Compound  Symmetry  Functional  Result
tetragonal Pb2CdBi2  I4/mmm, No. 139  DFT-LDA  energy of formation 0.27 eV/atom
monoclinic Ba3Ac2UAs6  C2/m, No. 12  r²SCAN+rVV10  electron mass (at 8° from a) 26 m_e; electron mass (along b) 26 m_e; electron mass (at 8° from the normal to the ab plane) 35 m_e
Nb2As  Pnma  r2SCAN meta-GGA  energy of formation -0.58 eV/atom
tetragonal K3Li2Ti2F11  P4mm, No. 99  r²SCAN+U  density 3.15 g/cm³; energy above competing phases 43 meV/atom